Within r2SCAN, Ca2Hf7O16 (space group R-3) (at 300 K) is found to have a cubic anharmonic force as a percentage of the harmonic force at classical thermal displacements of 13, a percent 4-phonon contribution to τ⁻¹ of heat-carrying phonons of 5 and a tunnelling contribution as a percentage of thermal conductivity of 14.

K vacancy in KNd(SO4)2·H2O (space group P21/c) was studied in DD-RSH-CAM (remark: further charges may be stable; 4f levels left out), where its (0/1-) charge transition level above the VBM equals 2.42 eV and its (0/1-) charge transition level below the CBM equals 7.99 eV.

Within r2SCAN, OsO(PO4) (space group C2/c, no. 15) is found to have an E_hull of 0.0 meV/atom, a cohesive energy per atom of 5.37 eV per atom, a volumetric mass density of 5.80 g/cc and a ΔHf (incl. SOC) of -1.704 eV per atom.

Within r2SCAN with HSE06 band edges, Nb on Zr's site in ZrTiO4 (space group P2/c) (remark: further charges may be stable) is found to have an emission linewidth at room temperature for hole capture by the 0 charge state of 0.59 eV.